{"formula": "Ti2CO", "sg": "P4/mmm", "xc": "r²SCAN+rVV10", "unit cell volume (Z = 1) [Å³]": 39.36, "volume per atom [Å³]": 9.840}
{"formula": "tetragonal HfMoGa", "sg": "I4mm, tetragonal", "xc": "PET-OMat-S (machine-learned potential)", "volume of the conventional unit cell (Z = 2) [Å³]": 104.4, "volume per atom [Å³]": 17.40}